tetragonal Al2Ru3W [#123] / r2SCAN / unit cell volume (Z = 1): 82.81 Å³
orthorhombic GaN3ScY [#65] / PET-OMat-S (machine-learned potential) / cell volume V: 296.2 Å³ / number of formula units Z: 4